Simulation summary

According to r2SCAN, Sc6Ag5Al (Cmmm, no. 65) has a unit cell volume (Z = 2) of 477.8 Å³ and a volume per atom of 19.91 Å³. According to optB88-vdW, ordered Ge0.5Si0.5S2 (I-4, no. 82) (remark: doubtful: it relaxed to a cell whose proportions differ from the given one's by over 8%) has a volume of the unit cell (12 atoms) of 274.4 Å³. According to r2SCAN, BaBeSiO4 (P6_3, no. 173) has a volume of the unit cell (Z = 2) of 182.0 Å³. At the r2SCAN level, LaTh2CuAs4 (I-42d, no. 122) shows a conventional cell volume of 768.3 Å³ and a number of formula units Z of 4. At the r2SCAN level, Ca3MgPd2Cd4 (P4/mbm) shows a unit cell volume of 460.4 Å³, a number of atoms in the cell of 20 and a volume per atom of 23.02 Å³. According to r2SCAN+rVV10, IrSbTe4 (P-1) has a unit cell volume of 353.5 Å³ and a number of formula units Z of 2. At the r2SCAN level, BaAsH (P2_1/m, no. 11) shows a unit-cell volume (Z = 2) of 158.7 Å³. At the r2SCAN+rVV10 level, ordered Ba0.5Sr1.5Si (Pmn2_1, no. 31) shows a unit cell volume (12 atoms) of 410.8 Å³ and a volume per atom of 34.23 Å³. At the LDA level, RuCu2Al2 (P3m1, no. 156) shows a unit cell volume (5 atoms) of 69.47 Å³. At the r2SCAN level, SrZrO3 (Pnma, no. 62) shows a unit cell volume of 277.8 Å³, a number of formula units Z of 4 and a volume per atom of 13.89 Å³. At the PBEsol level, VHfNbC3 (P-3m1, no. 164) shows a cell volume V of 127.6 Å³, a number of formula units Z of 2 and a volume per atom of 10.63 Å³. According to PBEsol, Al3BN2P2 (P3m1) has a volume of the unit cell of 104.5 Å³ and a number of formula units Z of 1. According to PBEsol, Na3SbAs2Cl2 (Fmm2, no. 42) has a cell volume V of 755.0 Å³ and a number of formula units Z of 4. At the MACE-MPA-0 (machine-learned potential) level, Nb2Mo3 (C2/m, no. 12) shows a volume of the conventional unit cell (10 atoms) of 165.8 Å³. According to r2SCAN, ordered Sr0.25Ca0.75Ag (P4/mmm, no. 123) has a unit cell volume of 209.5 Å³, a number of atoms in the cell of 8 and a volume per atom of 26.19 Å³. At the MACE-MPA-0 (machine-learned potential) level, La3FeAu (C2/m, no. 12) shows a unit cell volume of 572.1 Å³, a number of atoms in the cell of 20 and a volume per atom of 28.60 Å³. According to PBE, In2GaAl3N6 (P3m1) has a volume of the unit cell (Z = 1) of 150.6 Å³. At the r2SCAN level, VNiB (Cmcm) shows a cell volume (12 atoms) of 113.6 Å³. At the TPSS level, Mn2CoFe (P4/mmm) shows a unit-cell volume of 44.53 Å³, a number of formula units Z of 1 and a volume per atom of 11.13 Å³. According to r2SCAN, Cu4Mg2SiGeSe3S5 (Cm) has a unit cell volume of 641.6 Å³ and a number of formula units Z of 2. At the PBEsol level, Ta3VCr2Co2 (I4mm) shows a unit cell volume (16 atoms) of 215.9 Å³ and a volume per atom of 13.49 Å³. According to r2SCAN, Rh7In (Fm-3m, no. 225) has a cell volume (Z = 4) of 459.5 Å³. According to PBE, wurtzite CdO (P63mc) has a volume of the conventional unit cell (4 atoms) of 67.31 Å³. At the r2SCAN level, Be2CdZnSe2S2 (C2) shows a cell volume (16 atoms) of 313.2 Å³ and a volume per atom of 19.58 Å³.